Calculated properties

compound, space group, functional, unit cell volume [Å³], number of formula units Z
Cu2V4O11, "C2/m, monoclinic", PBE+U, 392.7, 2